DFT results

r²SCAN0, of the electrons alone, at long wavelengths gives phoenicochroite (Pb2CrO5) a birefringence of 0.125 and a refractive index of 2.085. In experiments on it, the refractive index is 2.38 (phoenicochroite, single crystal, at 589 nm, middle principal value).